Computed values

## cotunnite-type SnCl<sub>2</sub> (Pnma, no. 62)
r2SCAN+rVV10 results
calculated density: 4.01 g/cc
E<sub>compound</sub> − E<sub>competing</sub> phases: -231 meV per atom
cohesive energy (E<sub>coh</sub>): 3.25 eV/atom
observed: density = 3.95 g/cm³ (given as specific gravity), cohesive energy = 217 kcal/mol (298 K)

## monoclinic Li3 Mg1 O6 Tc1 (C2, no. 5)
r2SCAN+rVV10 results
calculated density: 3.90 g/cc
E<sub>compound</sub> − E<sub>competing</sub> phases: 91 meV per atom
cohesive energy (E<sub>coh</sub>): 4.82 eV/atom

## orthorhombic N2 O3 Ti3 (Cmcm, no. 63)
DFT-r2SCAN results
calculated density: 3.99 g/cc
cohesive energy (E<sub>coh</sub>): 6.62 eV/atom

## RbInGa2 (C2)
DFT-r2SCAN results
calculated density: 5.03 g/cc
cohesive energy (E<sub>coh</sub>): 2.43 eV/atom

## cubic Na<sub>3</sub>PS<sub>4</sub>
DFT-r2SCAN results
calculated density: 2.23 g/cc
E<sub>compound</sub> − E<sub>competing</sub> phases: 6 meV per atom
cohesive energy (E<sub>coh</sub>): 3.35 eV/atom
observed: density = 2.2 g/cm³ (cubic, approximate value)

## monoclinic Co1 F6 H3 (C2/m, no. 12)
r2SCAN+U results
calculated density: 3.12 g/cc
E<sub>compound</sub> − E<sub>competing</sub> phases: 55 meV per atom

## rhombohedral As1 K1 Li2 (R-3m, no. 166)
r2SCAN+rVV10 results
calculated density: 2.29 g/cc
E<sub>compound</sub> − E<sub>competing</sub> phases: 7 meV per atom
cohesive energy (E<sub>coh</sub>): 2.51 eV/atom

## Na2PtPb4 (P4/mmm)
DFT-r2SCAN results
calculated density: 9.39 g/cc
cohesive energy (E<sub>coh</sub>): 2.95 eV/atom
total density of states (TDOS) at E<sub>F</sub>: 0.39 per eV per atom

## trigonal C1 Hf6 (P-31m, no. 162)
DFT-r2SCAN results
calculated density: 12.74 g/cc
E<sub>compound</sub> − E<sub>competing</sub> phases: 42 meV per atom
cohesive energy (E<sub>coh</sub>): 6.82 eV/atom
total density of states (TDOS) at E<sub>F</sub>: 0.53 per eV per atom

## monoclinic I1 La2 Os2 (C2/m, no. 12)
r2SCAN+rVV10 results
calculated density: 9.08 g/cc
E<sub>compound</sub> − E<sub>competing</sub> phases: -52 meV per atom
cohesive energy (E<sub>coh</sub>): 6.10 eV/atom
total density of states (TDOS) at E<sub>F</sub>: 0.56 per eV per atom

## monoclinic Cl1 O2 W1 (C2/m, no. 12)
DFT-r2SCAN results
calculated density: 5.76 g/cc
E<sub>compound</sub> − E<sub>competing</sub> phases: 121 meV per atom
cohesive energy (E<sub>coh</sub>): 5.53 eV/atom

## cubic La2 Pt1 Rh1 (Pm-3m, no. 221)
DFT-r2SCAN results
calculated density: 10.11 g/cc
cohesive energy (E<sub>coh</sub>): 5.67 eV/atom
total density of states (TDOS) at E<sub>F</sub>: 0.44 per eV per atom

## rhombohedral F1 La2 N1 (R-3m, no. 166)
r2SCAN+rVV10 results
calculated density: 7.15 g/cc
E<sub>compound</sub> − E<sub>competing</sub> phases: 43 meV per atom
cohesive energy (E<sub>coh</sub>): 5.87 eV/atom
total density of states (TDOS) at E<sub>F</sub>: 0.32 per eV per atom

## rhombohedral La1 Mo1 N3 (R3c, no. 161)
DFT-r2SCAN results
calculated density: 7.00 g/cc
cohesive energy (E<sub>coh</sub>): 5.88 eV/atom

## orthorhombic B4 Fe1 Sc1 (Cmmm, no. 65), ISPIN = 1
DFT-PBE results
calculated density: 4.62 g/cc
cohesive energy (E<sub>coh</sub>): 6.34 eV/atom
total density of states (TDOS) at E<sub>F</sub>: 0.30 per eV per atom

## hexagonal In1 Mo1 S2 (P-6m2, no. 187)
DFT-PBEsol results
calculated density: 5.82 g/cc
total density of states (TDOS) at E<sub>F</sub>: 0.40 per eV per atom